Formula  Space group  Theory  Result
Sc4CoPd3  P4/mmm, #123  r²SCAN, with independent particles  film's extinction coefficient k at 193 nm 2.30; film's refractive index n at 193 nm 1.32; thickness for an optical density of 3 at 193 nm 48 nm
Y12Cu5Sn  Immm, #71  r²SCAN, with independent particles  film's extinction coefficient k at 193 nm 1.50; film's refractive index n at 193 nm 1.09; thickness for an optical density of 3 at 193 nm 75 nm
Gd5Ru2O12  C2/m, #12  r²SCAN with the gap of HSE06, with independent particles  film's extinction coefficient k at 193 nm 0.71; film's refractive index n at 193 nm 2.50